| crystal | symmetry | case | method | remark | result | observed |
|---|---|---|---|---|---|---|
| monoclinic Ca₂Sn₃O₈ | C2/m, monoclinic | T = 300 K | DFT (r2SCAN) | - | third-order force as a percentage of the second-order force for classical thermal displacements 15; four-phonon percentage of the total scattering rate of heat-carrying phonons 3; percent of lattice heat conduction due to interband phonon tunneling 3 | - |
| orthorhombic RuGa₂ (111)/trigonal Si₃N₄ (101̄0) stack | - | - | r2SCAN+rVV10 | - | work of separation 2.09 J/m2; shortest distance across the interface 1.86 Å; interface dipole barrier -0.103 eV | - |
| Zr5NiSb3 | P63/mcm | - | DFT (r2SCAN) | - | distance between the nearest zirconium and nickel atoms 2.63 Å; smallest zirconium–zirconium separation d_min 2.89 Å; distance between the nearest zirconium and antimony atoms 2.95 Å | - |
| Sr2Mg3Cu2 | C2/m | (001) surface, ending in Mg over Cu and, on the other side, ending in Cu over Sr | DFT (r2SCAN) | - | average surface formation energy 0.73 J/m2; tensile surface stress averaged over both faces and all in-plane directions 0.6 N/m | - |
| tetragonal PbCuF₄ | I4/mcm, tetragonal | - | DFT (r2SCAN) | - | spacing between the uppermost valence band and the next one of like spin 0.01 eV | - |
| orthorhombic BaGd₂ZnO₅ | Pnma, orthorhombic | - | BLYP | - | static εr 30.4 | static permittivity = 17.2 (ceramic, at 9.8 GHz) |
| monoclinic CsLiCdO₂ | C2/m, monoclinic | - | r2SCAN shifted to the HSE06 gap | - | long-wavelength refractive index 1.91; ε∞ 3.65; refractive index at a wavelength of 589 nm 1.98; long-wavelength Δn 0.077; optical birefringence at 589 nm 0.102; Abbe value 14 | - |
| amorphous Si₀.₃₅Al₀.₃₄La₀.₃₁O₁.₆₇ | - | - | r2SCAN+rVV10 | a learned potential made the glass | mass per unit volume 4.113 g/cc; Young's modulus of elasticity 90.443 GPa; mean cationic coordination number ⟨CN⟩ 5.108; mean nearest-neighbour bond distance 2.065 Å; energy of formation from the elements -3.334 eV atom⁻¹ | - |
| TaMn4Zn | F-43m | neutral Mn-on-Zn antisite, 24-atom cell | PBEsol+DMFT | - | maximum PM-phase persistent d-shell moment 2.726 Bohr magnetons; maximum instantaneous local moment of a d shell 3.147 Bohr magnetons | - |
| orthorhombic HfRh₈Sb₂ | Immm, orthorhombic | - | DFT (r2SCAN) | - | principal component of the electric field gradient at the hafnium site -7.20 ×10²¹ V/m²; η of the EFG at Hf 0.20; Hf quadrupolar coupling magnitude 587 MHz; position of the highest-frequency peak in the hafnium NQR spectrum 125 MHz; principal component of the electric field gradient at the antimony site 4.30 ×10²¹ V/m²; η of the EFG at Sb 0.09 | - |
| rhombohedral NiGaSi₂O₆ | R3, rhombohedral | R3 ordering, 23% unlike pairs | hybrid DFT (HSE06) | - | largest local magnetic moment (spin contribution) 1.685 Bohr magnetons | - |
| orthorhombic YFeSi₃ | Cmmm, orthorhombic | - | DFT (r2SCAN) | - | net spin moment 0.00 μ_B/atom | - |
| tetragonal Ca₂Rh₅AgSi₂ | P4/mbm, tetragonal | - | DFT (r2SCAN) | - | distance between the nearest rhodium and silicon atoms 2.34 Å; distance between the nearest calcium and silicon atoms 2.81 Å; distance between the nearest rhodium and silver atoms 2.81 Å | - |
| orthorhombic Cu₂SiS₃ | Cmc2₁, orthorhombic | -1% uniaxial deformation along [100] | DFT (r2SCAN) | - | maximum first-shell Si–neighbour separation r_max 2.248 Å; mean transverse strain ε_trans 0.284 % | - |
| monoclinic GaAl₂CrS₆ | C2/c, monoclinic | - | DFT (r2SCAN) | - | width of the fully spin-polarized energy window below the VBM 0.01 eV; energy separation between the spin-up and spin-down conduction band minima 0.03 eV | - |
| monoclinic Na₃Mg₂NpS₆ | C2/m, monoclinic | - | DFT (r2SCAN) | - | occupation n_6d per Np atom 2.6; occupation n_5f per Np atom 3.9; normalized first moment of the occupied Np 5f projected density of states about the VBM -0.97 eV; occupation n_3p per S atom 5.0; normalized first moment of the occupied S 3p projected density of states about the VBM -1.90 eV | - |
| beta-Ta₂N | - | - | DFT (r2SCAN) | - | bulk modulus B 302 GPa | Ta2N (phase not stated): bulk modulus = 360 GPa |
| cubic Ba₆MgPbO₂ | Fm3̄m, cubic | +2% (001) biaxial strain | hybrid DFT (HSE06) | - | volume 34.5 A^3/atom | - |
| CaCr2O6 | C2/m | - | r2SCAN+U | - | theoretical minimum direct band gap 1.18 eV | - |
| tetragonal Sb₂CrO₂Te₃ | I4/mmm, tetragonal | - | DFT (PBEsol) | without LO-TO splitting | top zone-centre optical mode 362 cm^-1 | - |
| tetragonal Hg₂GeSe₄ (001)/cubic SiGe (110) heterojunction | - | - | r2SCAN+rVV10 with HSE06 band edges | - | valence-band offset (film minus the substrate) -1.16 eV; conduction-band offset (film minus the substrate) -1.05 eV | - |
| monoclinic ordered Rb₀.₅K₀.₅SbS₂ | C2, monoclinic | -0.8% (001) biaxial strain | hybrid DFT (HSE06) | - | maximum first-shell Rb–neighbour separation r_max 3.348 Å; out-of-plane strain normal to (001) 0.305 % | - |
| monoclinic Sr₄GeBr₄ | C2/m, monoclinic | - | r2SCAN+rVV10 | - | average Bader charge of Sr 1.46 e; average Bader charge of Ge -2.39 e; average Bader charge of Br -0.86 e | - |
| monoclinic HgCd₄ZnTe₂Se₄ | C2, monoclinic | - | r2SCAN+rVV10 | - | crystal density 6.08 g/cc; energy above the lowest-energy combination of other phases 28 meV per atom; crystal binding energy relative to isolated atoms 2.55 eV atom⁻¹ | - |